formula & symmetry & functional & ΔH_f [eV atom⁻¹] \\
\hline
KUSe2Cl & P21/m & r2SCAN+rVV10 & -1.78 \\